Crystal; Symmetry; Functional; Result
cubic Laves phase W2Hf; -; PET-OMAD-S (machine-learned potential); "cell volume 429.9 Å³; number of formula units Z 8; volume per atom 17.91 Å³"
Ti2Si3C5; I-4m2; BEEF-vdW; "cell volume 231.1 Å³; number of atoms in the cell 20"